Simulation summary

[r²SCAN+U shifted to the HSE06 gap] MoZr2O6 (space group P-1): long-wavelength refractive index = 2.39, ε_inf = 5.72, real refractive index (589 nm) = 2.58, static electronic birefringence = 0.301, birefringence value (Δn) at λ = 589 nm = 0.566, direct absorption onset at α = 1 μm⁻¹ = 1.80 eV